DFT results

Compound & Space group & Theory & Result & measured \\
\hline
Y$_{2}$AgSn & #38 & DFT (r2SCAN) & distance to the convex hull 68 meV per atom; cohesive energy per atom 4.19 eV per atom; DOS(E$_{F}$) 0.50 per eV per atom; bare Sommerfeld coefficient 4.72 mJ/(mol K²); ρ 6.31 g cm⁻³; ΔE$_{f}$ with SOC -0.603 eV per atom & - \\
Co$_{5}$RhIr$_{6}$ & #71 & DFT (r2SCAN) & distance to the convex hull 70 meV per atom; cohesive energy per atom 5.92 eV per atom; DOS(E$_{F}$) 0.84 per eV per atom; bare Sommerfeld coefficient 23.6 mJ/(mol K²); ρ 16.61 g cm⁻³; ΔE$_{f}$ with SOC 0.052 eV per atom & - \\
TaCuAu$_{2}$ & #123 & DFT (r2SCAN) & distance to the convex hull 47 meV per atom; cohesive energy per atom 4.73 eV per atom; DOS(E$_{F}$) 0.48 per eV per atom; bare Sommerfeld coefficient 4.56 mJ/(mol K²); ρ 16.68 g cm⁻³; ΔE$_{f}$ with SOC -0.079 eV per atom & - \\
Co$_{4}$PtGa$_{5}$ & #123 & DFT (r2SCAN) & distance to the convex hull 58 meV per atom; cohesive energy per atom 4.12 eV per atom; DOS(E$_{F}$) 0.33 per eV per atom; bare Sommerfeld coefficient 7.8 mJ/(mol K²); ρ 10.52 g cm⁻³; ΔE$_{f}$ with SOC -0.238 eV per atom & - \\
Ba$_{3}$YPd$_{2}$O$_{9}$ & #194 & DFT (r2SCAN) & distance to the convex hull 1 meV per atom; cohesive energy per atom 5.09 eV per atom; DOS(E$_{F}$) 0.47 per eV per atom; bare Sommerfeld coefficient 16.7 mJ/(mol K²); ρ 6.46 g cm⁻³ & - \\
Y$_{2}$Pd$_{5}$Cu$_{2}$Zn & #127 & DFT (r2SCAN) & distance to the convex hull 51 meV per atom; cohesive energy per atom 4.44 eV per atom; DOS(E$_{F}$) 0.36 per eV per atom; bare Sommerfeld coefficient 8.5 mJ/(mol K²); ρ 9.06 g cm⁻³ & - \\
HfPd$_{5}$Ge & #123 & DFT (r2SCAN) & distance to the convex hull 0.0 meV per atom; cohesive energy per atom 5.13 eV per atom; DOS(E$_{F}$) 0.20 per eV per atom; bare Sommerfeld coefficient 3.22 mJ/(mol K²); ρ 11.61 g cm⁻³; ΔE$_{f}$ with SOC -0.738 eV per atom & - \\
Ni$_{3}$Cr$_{2}$V(PO$_{4}$)$_{6}$ & #146 & r2SCAN+U & distance to the convex hull 114 meV per atom; DOS(E$_{F}$) 0.24 per eV per atom; bare Sommerfeld coefficient 19.8 mJ/(mol K²); ρ 3.60 g cm⁻³ & - \\
TaCo & #166 & DFT (r2SCAN) & distance to the convex hull 68 meV per atom; cohesive energy per atom 6.48 eV per atom; DOS(E$_{F}$) 0.85 per eV per atom; bare Sommerfeld coefficient 4.00 mJ/(mol K²); ρ 14.28 g cm⁻³; ΔE$_{f}$ with SOC -0.145 eV per atom & - \\
CsCu$_{2}$CoBr$_{8}$ & #2 & r2SCAN+U+rVV10 & distance to the convex hull 124 meV per atom; DOS(E$_{F}$) 0.31 per eV per atom; bare Sommerfeld coefficient 8.8 mJ/(mol K²); ρ 4.28 g cm⁻³ & - \\
Mg2Au8Al & Immm & DFT (r2SCAN) & distance to the convex hull 22 meV per atom; cohesive energy per atom 3.49 eV per atom; DOS(E$_{F}$) 0.27 per eV per atom; bare Sommerfeld coefficient 7.2 mJ/(mol K²); ρ 14.19 g cm⁻³; ΔE$_{f}$ with SOC -0.370 eV per atom & - \\
SrCuAgSb2 & I-4m2 & r2SCAN+rVV10 & distance to the convex hull 103 meV per atom; cohesive energy per atom 3.39 eV per atom; DOS(E$_{F}$) 0.38 per eV per atom; bare Sommerfeld coefficient 4.50 mJ/(mol K²); ρ 6.80 g cm⁻³; ΔE$_{f}$ with SOC -0.418 eV per atom & - \\
Y$_{2}$Ni$_{2}$Au & #127 & DFT (r2SCAN) & distance to the convex hull 60 meV per atom; cohesive energy per atom 4.74 eV per atom; DOS(E$_{F}$) 0.73 per eV per atom; bare Sommerfeld coefficient 8.55 mJ/(mol K²); ρ 8.70 g cm⁻³; ΔE$_{f}$ with SOC -0.556 eV per atom & - \\
NbN & P-62m & DFT (r2SCAN) & distance to the convex hull 0.0 meV per atom; cohesive energy per atom 6.95 eV per atom; DOS(E$_{F}$) 0.12 per eV per atom; bare Sommerfeld coefficient 0.54 mJ/(mol K²); ρ 7.75 g cm⁻³ & NbN (NaCl type, Fm-3m): cohesive energy = 7.49 eV per atom; NbN (fcc, Fm-3m): density = 8.4 g/cm³ (298 K); NbN (phase not stated): Sommerfeld coefficient = 2.6 mJ/(mol K²) (low-temperature specific heat) \\
Cu3Ga & Imm2 & DFT (r2SCAN) & distance to the convex hull 32 meV per atom; cohesive energy per atom 3.70 eV per atom; DOS(E$_{F}$) 0.26 per eV per atom; bare Sommerfeld coefficient 2.44 mJ/(mol K²); ρ 8.86 g cm⁻³ & - \\
TlGaGeTe$_{3}$ & #63 & r2SCAN+rVV10 & distance to the convex hull 40 meV per atom; cohesive energy per atom 3.11 eV per atom; DOS(E$_{F}$) 0.015 per eV per atom; bare Sommerfeld coefficient 0.18 mJ/(mol K²); ρ 6.72 g cm⁻³; ΔE$_{f}$ with SOC -0.252 eV per atom & - \\
Ba$_{2}$Zn$_{4}$AlSi$_{3}$ & #115 & DFT (r2SCAN) & distance to the convex hull 43 meV per atom; cohesive energy per atom 3.07 eV per atom; DOS(E$_{F}$) 0.23 per eV per atom; bare Sommerfeld coefficient 5.5 mJ/(mol K²); ρ 5.17 g cm⁻³ & - \\
V$_{2}$MoFe & #123 & DFT (r2SCAN) & distance to the convex hull 45 meV per atom; cohesive energy per atom 4.99 eV per atom; DOS(E$_{F}$) 0.62 per eV per atom; bare Sommerfeld coefficient 5.80 mJ/(mol K²); ρ 7.78 g cm⁻³ & - \\
Ba$_{3}$AgPdO$_{6}$ & #167 & DFT (r2SCAN) & distance to the convex hull 13 meV per atom; cohesive energy per atom 4.60 eV per atom; DOS(E$_{F}$) 0.38 per eV per atom; bare Sommerfeld coefficient 9.7 mJ/(mol K²); ρ 6.81 g cm⁻³ & - \\
Mg14GaAl & P-6m2 & DFT (r2SCAN) & distance to the convex hull 29 meV per atom; cohesive energy per atom 1.90 eV per atom; DOS(E$_{F}$) 0.37 per eV per atom; bare Sommerfeld coefficient 13.8 mJ/(mol K²); ρ 2.11 g cm⁻³ & - \\
Sc$_{3}$TaPd$_{12}$ & #123 & DFT (r2SCAN) & distance to the convex hull 0.0 meV per atom; cohesive energy per atom 5.12 eV per atom; DOS(E$_{F}$) 0.27 per eV per atom; bare Sommerfeld coefficient 10.1 mJ/(mol K²); ρ 10.63 g cm⁻³; ΔE$_{f}$ with SOC -0.791 eV per atom & - \\
LaRh$_{5}$SnP$_{2}$ & #123 & DFT (r2SCAN) & distance to the convex hull 71 meV per atom; cohesive energy per atom 5.43 eV per atom; DOS(E$_{F}$) 0.40 per eV per atom; bare Sommerfeld coefficient 8.55 mJ/(mol K²); ρ 8.38 g cm⁻³; ΔE$_{f}$ with SOC -0.847 eV per atom & - \\
FrCuAmS3 & Cmcm & r2SCAN+rVV10 & distance to the convex hull 0.0 meV per atom; DOS(E$_{F}$) 0.41 per eV per atom; bare Sommerfeld coefficient 5.82 mJ/(mol K²); ρ 6.50 g cm⁻³; ΔE$_{f}$ with SOC -1.414 eV per atom & - \\
Ba$_{3}$Mg$_{2}$Ag$_{7}$ & #166 & DFT (r2SCAN) & distance to the convex hull 71 meV per atom; cohesive energy per atom 2.66 eV per atom; DOS(E$_{F}$) 0.40 per eV per atom; bare Sommerfeld coefficient 11.2 mJ/(mol K²); ρ 6.72 g cm⁻³ & - \\